Calculated properties

crystal & symmetry & functional & remark & result \\
\hline
PtV2Te3 & P3m1 & r2SCAN+rVV10 & - & maximum local moment m$_{max}$ 2.51 μ_B; saturation magnetic polarisation J$_s$ 0.00 T; absolute spin polarisation at the Fermi level 7 %; energy of the lowest non-ferromagnetic order relative to the ferromagnetic state -136 meV per magnetic atom \\
orthorhombic MgTa$_3$Ru$_4$ & Pmmm, No. 47 & DFT-r2SCAN & - & mean ε2 over 800–2500 nm (interband only, no Drude term) 28 \\
LaIrPdSb2 & P4/nmm & DFT-r2SCAN & - & ρλ along the worst axis 37.7 ×10⁻¹⁶ Ω m² \\
trigonal MgPtTeO$_6$ & P$\bar{3}$1c, No. 163 & DFT-r2SCAN & - & conduction-band effective mass parallel to the ab plane 1.3 mₑ; m$_e$*[001] 1.8 mₑ \\
orthorhombic NaBaZrF$_7$ & Pnma, No. 62 & DFT-r2SCAN & - & Na-site V$_{zz}$ -0.28 ×10²¹ V/m²; Na-site field-gradient asymmetry parameter 0.96; magnitude of e²qQ/h at the Na site 0.704 MHz; highest-frequency Na NQR line 0.402 MHz; Ba-site V$_{zz}$ -5.29 ×10²¹ V/m²; Ba-site field-gradient asymmetry parameter 0.25 \\
orthorhombic ZrPtSi & Pnma, No. 62 & r2SCAN + SOC & The undoped crystal's own electrons and holes change the coefficient by 10 μV/K or more up to 10²¹ per cm³ at 300 K, up to 10²¹ at 600 K and up to 10²¹ at 900 K, and the second set's often at heavier doping and lower temperature too. Those values, of which some even have their sign reversed, hang on the overlap, and on giving electrons and holes the same relaxation time. HSE06 gives these bands no gap & thermopower S (undoped, c direction, 300 K) -40 uV/K; thermopower S (undoped, c direction, 600 K) -35 uV/K; thermopower S (undoped, c direction, 900 K) -45 uV/K \\
TiFe4Al8 & I4/mmm & DFT-r2SCAN & - & 3d orbital population per Ti atom (occupied states) 2.9; DOS-weighted average of E − E$_F$ over occupied Ti 3d states -1.60 eV; 3d orbital population per Fe atom (occupied states) 7.0; DOS-weighted average of E − E$_F$ over occupied Fe 3d states -2.38 eV; 3p orbital population per Al atom (occupied states) 2.3; DOS-weighted average of E − E$_F$ over occupied Al 3p states -4.03 eV \\
MnPdAl2 & P4/mmm & DFT-r2SCAN & - & Mn-site V$_{zz}$ -1.99 ×10²¹ V/m²; Mn-site field-gradient asymmetry parameter 0.00; magnitude of e²qQ/h at the Mn site 15.9 MHz; highest-frequency Mn NQR line 4.77 MHz; Pd-site V$_{zz}$ 5.26 ×10²¹ V/m²; Pd-site field-gradient asymmetry parameter 0.00 \\